{"formula": "Al3Ca3SbSi2O14", "sg": "#150", "xc": "HSE", "electronic permittivity": 2.87, "refractive index": 1.69, "birefringence": 0.012, "reflectance below the gap": 0.066, "electronic polarisability [Å³ per formula unit]": 25.1}
{"formula": "Sr2PtO3", "sg": "Immm", "xc": "HSE", "electronic permittivity": 4.62, "refractive index": 2.15, "birefringence": 0.061, "reflectance below the gap": 0.133, "electronic polarisability [Å³ per formula unit]": 11.9}
{"formula": "wurtzite indium(III) phosphide", "sg": "#186", "experimental value": "InP (F-43m): refractive index = 3.1 (at 4000 nm); InP (cubic, F-43m): electronic permittivity = 9.61", "xc": "r2SCAN and r2SCAN+rVV10", "electronic permittivity": 9.27, "ionic permittivity": 2.74, "refractive index": 3.04, "birefringence": 0.042, "reflectance below the gap": 0.256, "electronic polarisability [Å³ per formula unit]": 8.93}
{"formula": "CuBiAgF6", "sg": "#15", "xc": "HSE", "electronic permittivity": 2.69, "refractive index": 1.64, "birefringence": 0.124, "reflectance below the gap": 0.059, "electronic polarisability [Å³ per formula unit]": 11.7}
{"formula": "Ga6Ba5O14", "sg": "#36", "xc": "r²SCAN", "electronic permittivity": 3.42, "ionic permittivity": 6.82, "refractive index": 1.85, "birefringence": 0.019, "reflectance below the gap": 0.089, "electronic polarisability [Å³ per formula unit]": 43.2}
{"formula": "RhAsSe", "sg": "P213", "xc": "HSE", "electronic permittivity": 16.6, "refractive index": 4.07, "birefringence": 0.000, "reflectance below the gap": 0.367, "electronic polarisability [Å³ per formula unit]": 10.6}
{"formula": "zirconium fluoride", "sg": "#14", "experimental value": "ZrF4 (monoclinic, C2/c): refractive index = 1.59 (at 589 nm, single value)", "xc": "HSE", "electronic permittivity": 2.58, "refractive index": 1.60, "birefringence": 0.031, "reflectance below the gap": 0.054, "electronic polarisability [Å³ per formula unit]": 4.94}
{"formula": "Li2CdGeO4", "sg": "Pmn21", "xc": "r²SCAN", "electronic permittivity": 3.29, "lowest optical vibration at Γ [cm⁻¹]": 72, "highest vibration at Γ, with the longitudinal shift [cm⁻¹]": 802, "mean frequency of the polar vibrations [cm⁻¹]": 256}
{"formula": "Hf2ZrGeO8", "sg": "I-42m", "xc": "PBE0", "electronic permittivity": 4.33, "lowest optical vibration at Γ [cm⁻¹]": 85, "highest vibration at Γ, with the longitudinal shift [cm⁻¹]": 806}
{"formula": "SrTa2N4", "sg": "Cmcm", "xc": "r²SCAN", "remark": "has imaginary modes", "electronic permittivity": 10.3, "refractive index": 3.21, "birefringence": 0.620, "reflectance below the gap": 0.275, "electronic polarisability [Å³ per formula unit]": 15.8, "highest polar longitudinal frequency [cm-1]": 879}
{"formula": "InBa2O3Cl", "sg": "#129", "xc": "HSE", "electronic permittivity": 3.66, "refractive index": 1.91, "birefringence": 0.016, "reflectance below the gap": 0.098, "electronic polarisability [Å³ per formula unit]": 15.2}
{"formula": "Mo2YCsO8", "sg": "#13", "xc": "r²SCAN", "electronic permittivity": 3.43, "ionic permittivity": 6.92, "refractive index": 1.85, "birefringence": 0.062, "reflectance below the gap": 0.089, "electronic polarisability [Å³ per formula unit]": 20.8}
{"formula": "V2TiBi6O16", "sg": "#5", "xc": "HSE", "electronic permittivity": 5.11, "refractive index": 2.26, "birefringence": 0.066, "reflectance below the gap": 0.149, "electronic polarisability [Å³ per formula unit]": 50.2}
{"formula": "Ba12Cl5F19", "sg": "#189", "xc": "r²SCAN", "electronic permittivity": 2.61, "ionic permittivity": 7.29, "refractive index": 1.62, "birefringence": 0.008, "reflectance below the gap": 0.055, "electronic polarisability [Å³ per formula unit]": 61.0}
{"formula": "rubidium hydrogen sulfide", "sg": "#11", "xc": "HSE", "electronic permittivity": 2.66, "refractive index": 1.63, "birefringence": 0.068, "reflectance below the gap": 0.058, "electronic polarisability [Å³ per formula unit]": 6.54}
{"formula": "SnCdK2TeSeS2", "sg": "#8", "xc": "r2SCANh", "electronic permittivity": 4.93, "lowest optical vibration at Γ [cm⁻¹]": 46, "highest vibration at Γ, with the longitudinal shift [cm⁻¹]": 352}
{"formula": "Sn3GeS4", "sg": "#6", "xc": "r2SCAN and r2SCAN+rVV10", "electronic permittivity": 12.2, "ionic permittivity": 14.2, "refractive index": 3.49, "birefringence": 0.259, "reflectance below the gap": 0.308, "electronic polarisability [Å³ per formula unit]": 35.6}
{"formula": "rutile NiF2", "sg": "P42/mnm", "experimental value": "refractive index = 1.56", "xc": "HSE", "electronic permittivity": 2.45, "refractive index": 1.57, "birefringence": 0.034, "reflectance below the gap": 0.049, "electronic polarisability [Å³ per formula unit]": 2.61}
{"formula": "BaZrWO6", "sg": "P-31c", "xc": "HSE", "electronic permittivity": 3.62, "refractive index": 1.90, "birefringence": 0.226, "reflectance below the gap": 0.097, "electronic polarisability [Å³ per formula unit]": 15.9}
{"formula": "Y2MgHfO6", "sg": "P21/c", "xc": "r²SCAN", "electronic permittivity": 4.02, "ionic permittivity": 17.6, "refractive index": 2.01, "birefringence": 0.056, "reflectance below the gap": 0.112, "electronic polarisability [Å³ per formula unit]": 14.5}
{"formula": "La4SiO8", "sg": "Pnma", "xc": "r²SCAN", "electronic permittivity": 3.91, "ionic permittivity": 14.0, "refractive index": 1.98, "birefringence": 0.048, "reflectance below the gap": 0.108, "electronic polarisability [Å³ per formula unit]": 23.6}
{"formula": "BaCu2GeS4", "sg": "P3121", "xc": "r²SCAN", "electronic permittivity": 7.04, "ionic permittivity": 3.34, "refractive index": 2.65, "birefringence": 0.005, "reflectance below the gap": 0.205, "electronic polarisability [Å³ per formula unit]": 27.6}
{"formula": "ScAlO3", "sg": "R3c", "xc": "r²SCAN", "electronic permittivity": 3.91, "lowest optical vibration at Γ [cm⁻¹]": 242, "highest vibration at Γ, with the longitudinal shift [cm⁻¹]": 802, "mean frequency of the polar vibrations [cm⁻¹]": 351}
{"formula": "lanthanum yttriate", "sg": "#11", "xc": "r²SCAN", "electronic permittivity": 3.53, "ionic permittivity": 8.88, "refractive index": 1.88, "birefringence": 0.071, "reflectance below the gap": 0.093, "electronic polarisability [Å³ per formula unit]": 10.2}
{"formula": "K2PdH4", "sg": "I4/mmm", "xc": "HSE", "electronic permittivity": 2.66, "refractive index": 1.63, "birefringence": 0.066, "reflectance below the gap": 0.057, "electronic polarisability [Å³ per formula unit]": 11.0}
{"formula": "LaBi3Ti3O12", "sg": "Pc", "xc": "r²SCAN", "electronic permittivity": 5.99, "ionic permittivity": 81.2, "refractive index": 2.45, "birefringence": 0.088, "reflectance below the gap": 0.176, "electronic polarisability [Å³ per formula unit]": 36.4}
{"formula": "Ge2Ta2O12S", "sg": "#9", "xc": "r²SCAN", "electronic permittivity": 3.06, "ionic permittivity": 6.62, "refractive index": 1.75, "birefringence": 0.042, "reflectance below the gap": 0.074, "electronic polarisability [Å³ per formula unit]": 25.7}
{"formula": "PdAgF3", "sg": "#11", "xc": "r²SCAN", "electronic permittivity": 4.65, "ionic permittivity": 2.55, "refractive index": 2.16, "birefringence": 0.244, "reflectance below the gap": 0.134, "electronic polarisability [Å³ per formula unit]": 9.23}
{"formula": "Mg5SrP4", "sg": "#164", "xc": "r²SCAN", "electronic permittivity": 7.34, "ionic permittivity": 9.66, "refractive index": 2.71, "birefringence": 0.075, "reflectance below the gap": 0.212, "electronic polarisability [Å³ per formula unit]": 34.5}
{"formula": "V2Co2MgO8", "sg": "#12", "xc": "r2SCAN+U and HSE06", "electronic permittivity": 4.17, "ionic permittivity": 5.26, "refractive index": 2.04, "birefringence": 0.137, "reflectance below the gap": 0.117, "electronic polarisability [Å³ per formula unit]": 17.5}
{"formula": "OsLi4H6", "sg": "#167", "xc": "HSE", "electronic permittivity": 3.84, "refractive index": 1.96, "birefringence": 0.020, "reflectance below the gap": 0.105, "electronic polarisability [Å³ per formula unit]": 11.4}
{"formula": "Ag3SiF7", "sg": "#8", "xc": "r²SCAN", "electronic permittivity": 2.83, "ionic permittivity": 6.92, "refractive index": 1.68, "birefringence": 0.092, "reflectance below the gap": 0.065, "electronic polarisability [Å³ per formula unit]": 12.9}